When Cs2KLuCl6 in Fm-3m is calculated with r2SCAN+rVV10, the band centre from the valence band top (filled shells, Lu 4f) is -2.19 eV, the electrons per atom (filled shells, Cl 3p) is 5.6 and the band centre from the valence band top (filled shells, Cl 3p) is -0.92 eV.
We ran r²SCAN on Co4SnS8 in F-43m and found that its band centre from the valence band top (filled shells, S 3p) is -3.47 eV.